Computed values

Q: What does HSE06 give for BiP7 [P2_13]?
A: The cell volume (Z = 4) is 1013 Å³ and the volume per atom is 31.65 Å³.

Q: What does PBE give for bcc indium metal?
A: The cell volume is 55.74 Å³, the number of atoms in the cell is 2 and the volume per atom is 27.87 Å³.

Q: What does PBEsol give for PdAuSn [I4/mmm]?
A: The cell volume V is 222.0 Å³ and the number of formula units Z is 4.

Q: What does PBEsol give for Zr3Ni4Ge4 [Immm]?
A: The unit cell volume is 323.9 Å³, the number of atoms in the cell is 22 and the volume per atom is 14.72 Å³.